Calculated properties

Compound, Space group, System, Theory, Valence band maximum below the vacuum level [eV]
K2CuCoH6, -, "(11-20) film, about 11 Å thick (on the ordered crystal's own axes)", LDA, 3.21
Rb3V2Br9, P63/mmc, "(0001) surface, ending in Rb over 3 Br, from the bulk band edges", HSE06, 6.71